DFT-r2SCAN gives intermetallic Ni3Rh3Cu in P63/m a unit cell volume (Z = 2) of 172.8 Å³.
DFT-PBEsol gives Pb2CoNbO6 (lead cobalt niobium oxide) in Fm-3m (remark: doubtful: the cells may be in different spin or electronic states, so their differences needn't come from the stated change) a unit cell volume (40 atoms) of 469.6 Å³.
HISS predicts that Au3BiSe4 in C2/m has a unit cell volume (16 atoms) of 380.8 Å³.
DFT-r2SCAN gives intermetallic YPd5Al2 in I4/mmm a unit cell volume (16 atoms) of 251.2 Å³.
DFT-r2SCAN predicts that BaIrO2 (barium iridium oxide) in Cmcm has a unit cell volume of 276.6 Å³ and a number of atoms in the cell of 16.
DFT-r2SCAN gives intermetallic Nb6WAl in Amm2 a unit cell volume (Z = 2) of 278.1 Å³.
PET-OMat-S+D3(BJ) (machine-learned potential) gives CuBiSeTe in R-3m a unit cell volume (hexagonal axes) of 621.2 Å³, a number of formula units Z of 6 and a volume per atom of 25.88 Å³.
DFT-PBEsol predicts that Y4AsP2Se in P2/m has a unit cell volume (8 atoms) of 181.5 Å³.
WC predicts that BiTe in Fm-3m has a unit cell volume of 261.4 Å³, a number of atoms in the cell of 8 and a volume per atom of 32.67 Å³.
DFT-PBE predicts that Y3InN4 in Pm-3m has a unit cell volume of 116.1 Å³ and a number of formula units Z of 1.
DFT-r2SCAN predicts that Cu2TaO4 (copper tantalum oxide) in P-1 has a unit cell volume of 738.6 Å³ and a number of atoms in the cell of 56.
DFT-r2SCAN gives antiferrodistortive strontium titanate a unit cell volume (Z = 4) of 238.2 Å³.
DFT-r2SCAN predicts that Ta2V4C3As3 in C2/c has a unit cell volume of 608.6 Å³ and a number of atoms in the cell of 48.
DFT-HSE06 gives Be3H4F2 in C2 a unit cell volume of 163.4 Å³ and a number of formula units Z of 2.
DFT-r2SCAN predicts that intermetallic CoPtCuAl6 in P4mm has a unit cell volume of 144.1 Å³ and a number of atoms in the cell of 9.
EAM (force field) predicts that copper (Cu) in R-3m has a unit cell volume (hexagonal axes) of 106.1 Å³ and a number of atoms in the cell of 9.
MACE-MPA-0 (machine-learned potential) predicts that intermetallic Pt3Cd3Ga2 in Pmm2 has a unit cell volume (Z = 1) of 147.6 Å³.
DFT-r2SCAN gives intermetallic Y5ScNi2Zn4 in C2/m a unit cell volume (Z = 2) of 497.1 Å³.
r2SCAN+U gives FeAs2O7 in C2 a unit cell volume (20 atoms) of 244.8 Å³ and a volume per atom of 12.24 Å³.
DFT-r2SCAN gives Pd10ZnCd in C2/m a unit cell volume of 362.2 Å³ and a number of atoms in the cell of 24.
SevenNet-l3i5 (machine-learned potential) predicts that Cd5MgSe6 (cadmium magnesium selenide) in P-3m1 has a unit cell volume (Z = 1) of 279.7 Å³.
GFN1-xTB (tight binding) predicts that rhombohedral bismuth selenide in R-3m has a unit cell volume (hexagonal axes) of 385.0 Å³ and a number of atoms in the cell of 15.
DFT-PBEsol gives palladium trifluoride (PdF3) in R-3c a unit cell volume (hexagonal axes, Z = 6) of 314.9 Å³.
DFT-PBE predicts that Pt2TaSi in Pmc21 has a unit cell volume of 127.6 Å³ and a number of atoms in the cell of 8.